DFT results

1. Li2Fe2MoO5 (space group P1): r²SCAN+U maximum on-site magnetic moment 3.93 μB, volume magnetization μ0M 0.00 T, energy of the lowest non-ferromagnetic order relative to the ferromagnetic state -54 meV per magnetic atom
2. Ga3Al3O6N2 (space group R-3m): r2SCAN meta-GGA bulk modulus B 222 GPa